{"compound": "monoclinic AsIn3P2", "space_group": "No. 9", "system": "at 600 K", "method": "r2SCAN+rVV10", "frequency below which heat is carried (50%) [cm-1]": 36, "frequency below which heat is carried (90%) [cm-1]": 82}
{"compound": "orthorhombic EuAl2S4 (europium aluminum sulfide)", "space_group": "No. 66", "system": "at 600 K", "method": "r²SCAN", "frequency below which heat is carried (50%) [cm-1]": 100, "frequency below which heat is carried (90%) [cm-1]": 272}
{"compound": "tetragonal O2Pr2Te", "space_group": "No. 139", "system": "at 300 K", "method": "r²SCAN", "frequency below which heat is carried (50%) [cm-1]": 73, "frequency below which heat is carried (90%) [cm-1]": 374}
{"compound": "monoclinic FO4PZr", "space_group": "No. 15", "system": "at 600 K", "method": "r²SCAN", "frequency below which heat is carried (50%) [cm-1]": 65, "frequency below which heat is carried (90%) [cm-1]": 321}
{"compound": "monoclinic TaSe3 (tantalum selenide)", "space_group": "No. 11", "system": "at 600 K", "method": "r2SCAN+rVV10", "frequency below which heat is carried (50%) [cm-1]": 38, "frequency below which heat is carried (90%) [cm-1]": 112}
{"compound": "cubic Co7NiSi16 (cobalt nickel silicide)", "space_group": "No. 225", "system": "at 300 K", "method": "r²SCAN", "frequency below which heat is carried (50%) [cm-1]": 112, "frequency below which heat is carried (90%) [cm-1]": 255}
{"compound": "tetragonal MgZnO2 (magnesium zinc oxide)", "space_group": "No. 122", "system": "at 300 K", "method": "r²SCAN", "frequency below which heat is carried (50%) [cm-1]": 70, "frequency below which heat is carried (90%) [cm-1]": 164}
{"compound": "orthorhombic Lu2ZrO5 (lutetium zirconium oxide)", "space_group": "No. 63", "system": "at 300 K", "method": "r²SCAN", "frequency below which heat is carried (50%) [cm-1]": 55, "frequency below which heat is carried (90%) [cm-1]": 168}
{"compound": "EuFeTeO6", "space_group": "P-31c", "system": "at 300 K", "method": "r2SCAN+U", "frequency below which heat is carried (50%) [cm-1]": 63, "frequency below which heat is carried (90%) [cm-1]": 225}
{"compound": "monoclinic MgO6Si2V", "space_group": "No. 15", "system": "at 300 K", "method": "r2SCAN+U", "frequency below which heat is carried (50%) [cm-1]": 86, "frequency below which heat is carried (90%) [cm-1]": 268}
{"compound": "orthorhombic La2OSe2", "space_group": "No. 62", "system": "at 300 K", "method": "r2SCAN+rVV10", "frequency below which heat is carried (50%) [cm-1]": 39, "frequency below which heat is carried (90%) [cm-1]": 114}
{"compound": "rhombohedral KO8P2Sb", "space_group": "No. 148", "system": "at 300 K", "method": "r²SCAN", "frequency below which heat is carried (50%) [cm-1]": 54, "frequency below which heat is carried (90%) [cm-1]": 276}
{"compound": "rhombohedral Mg2NbMoO6 (magnesium niobium molybdenum oxide)", "space_group": "No. 146", "system": "at 300 K", "method": "r2SCAN+U", "frequency below which heat is carried (50%) [cm-1]": 79, "frequency below which heat is carried (90%) [cm-1]": 163}
{"compound": "trigonal Mg3BiSb (magnesium bismuth antimonide)", "space_group": "No. 156", "system": "at 300 K", "method": "r2SCAN+rVV10", "frequency below which heat is carried (50%) [cm-1]": 39, "frequency below which heat is carried (90%) [cm-1]": 100}
{"compound": "rhombohedral Li3VO4·6H2O", "space_group": "No. 146", "system": "at 300 K", "method": "r²SCAN", "frequency below which heat is carried (50%) [cm-1]": 47, "frequency below which heat is carried (90%) [cm-1]": 140}
{"compound": "orthorhombic Sr2ScGaS5 (strontium scandium gallium sulfide)", "space_group": "No. 36", "system": "at 600 K", "method": "r²SCAN", "frequency below which heat is carried (50%) [cm-1]": 47, "frequency below which heat is carried (90%) [cm-1]": 157}